Simulation summary

| Crystal | Space group | Functional | Result |
|---|---|---|---|
| potassium silver aluminum chloride (KAgAl₂Cl₈) | I4̄ | r2SCAN+rVV10 | unit-cell volume 595.7 Å³; number of atoms in the cell 24 |
| O₃SbY | R3m | PBE0 | unit-cell volume (hexagonal axes, Z = 3) 266.0 Å³; volume per atom 17.74 Å³ |
| YPtBi (yttrium platinum bismuthide) | F4̄3m | r2SCAN meta-GGA | unit-cell volume 301.4 Å³; number of atoms in the cell 12 |
| Sc2Cu2Sn | P4/mbm | DFT (PBEsol) | unit-cell volume 174.4 Å³; number of formula units Z 2 |
| BInPSb | R3m | vdW-DF-C09 | unit-cell volume (hexagonal axes, 12 atoms) 265.4 Å³ |
| Mg-Cu-Al compound MgCu₂Al | C2/m | r2SCAN meta-GGA | unit-cell volume (8 atoms) 110.3 Å³ |
| CsI₂Br (cesium bromodiiodide) | Pnma | r2SCAN+rVV10 | unit-cell volume (16 atoms) 680.6 Å³; volume per atom 42.54 Å³ |
| ZnO | F-43m | SevenNet-l3i5+D3(BJ) (machine-learned potential) | unit-cell volume 97.05 Å³; number of formula units Z 4 |
| Mg-Al compound MgAl₂ | P3̄m1 | DFT-LDA | unit-cell volume (Z = 1) 53.15 Å³ |
| CrB-type scandium monosilicide | Cmcm | r2SCAN meta-GGA | unit-cell volume (8 atoms) 144.6 Å³ |
| cobalt bismuth sulfide (CoBiS₂) | C2/m | PET-OMat-S (machine-learned potential) | unit-cell volume (8 atoms) 161.4 Å³ |
| calcium metagermanate perovskite | Pnma | r2SCAN meta-GGA | unit-cell volume (Z = 4) 207.2 Å³ |